Calculated properties

Crystal; Space group; Theory; Result
monoclinic SnPbGe2; Cm; PET-OMat-S (machine-learned potential); "volume of the conventional unit cell 760.5 Å³; number of atoms in the cell 24"
cubic Gd2Po2O7; Fd-3m; r2SCAN; "volume of the conventional unit cell 1308 Å³; number of atoms in the cell 88"
rhombohedral NaHS (sodium hydrogen sulfide); R3m; r2SCAN; volume of the conventional unit cell (hexagonal axes, Z = 3) 151.3 Å³
SnWO4; Pnna; r2SCAN; "volume of the conventional unit cell 330.7 Å³; number of atoms in the cell 24"